First-principles data

PBEsol+DMFT run on Rh3PtCu4 (P2/m), at 12 GPa finished: γ = 17.072 mJ/(mol K²)